Within PBE, BaCuNiAs2 (I-4m2) is found to have a cell volume of 208.2 Å³ and a number of atoms in the cell of 10.